Calculated properties

r²SCAN run on TaNiPdPt (I-4m2) finished: volume of the conventional unit cell = 114.7 Å³, number of atoms in the cell = 8
r²SCAN run on Hf3Ti3Mo2N4 (C2) finished: unit-cell volume = 327.6 Å³, number of formula units Z = 2
r²SCAN run on CuMnO(SO4) (#12) finished: unit-cell volume (Z = 4) = 364.8 Å³
r²SCAN run on Ti3Fe3BeSi2 (#189) finished: conventional cell volume (9 atoms) = 114.2 Å³, volume per atom = 12.69 Å³